Y6InSi2 [Immm] by DFT-r2SCAN => magnetic moment 0.40 μB/formula unit
Sr$_{5}$Ru$_{4}$O$_{15}$ [P$\bar{3}$c1, no. 165] by DFT-r2SCAN => magnetic moment 0.00 μB/formula unit